Q: What does r²SCAN give for CuAlOTe (P4/nmm) (remark: has imaginary modes)?
A: The minimum phonon frequency (negative if imaginary) is -51 1/cm and the largest phonon frequency in the Brillouin zone is 649 1/cm.

Q: What does r²SCAN give for Zr5CuIn3 (P-62m, hexagonal) (remark: has imaginary modes)?
A: The minimum phonon frequency (negative if imaginary) is -54 1/cm and the largest phonon frequency in the Brillouin zone is 203 1/cm.

Task: estimate the r²SCAN result for NaZn4As3 (R-3m, rhombohedral) (remark: has imaginary modes).
Answer: minimum phonon frequency (negative if imaginary) -28 1/cm, largest phonon frequency in the Brillouin zone 255 1/cm and maximum ωLO(Γ) 255 1/cm

Q: What does r²SCAN give for KNF6 (R-3m) (remark: has imaginary modes)?
A: The minimum phonon frequency (negative if imaginary) is -46 1/cm, the largest phonon frequency in the Brillouin zone is 814 1/cm and the maximum ωLO(Γ) is 809 1/cm.

Q: What does r²SCAN+U give for FeNb2O6 (P42/mnm) (remark: has imaginary modes)?
A: The minimum phonon frequency (negative if imaginary) is -102 1/cm and the largest phonon frequency in the Brillouin zone is 858 1/cm.

Task: estimate the r²SCAN+U result for K2Mn(SO4)F3 (Pbcn, orthorhombic) (remark: has imaginary modes).
Answer: minimum phonon frequency (negative if imaginary) -35 1/cm, largest phonon frequency in the Brillouin zone 1253 1/cm and maximum ωLO(Γ) 1253 1/cm

Task: estimate the r²SCAN+U result for NiMn(SeO4)2 (P-3m1, trigonal) (remark: has imaginary modes).
Answer: minimum phonon frequency (negative if imaginary) -18 1/cm, largest phonon frequency in the Brillouin zone 990 1/cm and maximum ωLO(Γ) 987 1/cm

Q: What does r²SCAN+U give for Rb3CeF6 (Fm-3m, cubic) (remark: has imaginary modes)?
A: The minimum phonon frequency (negative if imaginary) is -104 1/cm and the largest phonon frequency in the Brillouin zone is 483 1/cm.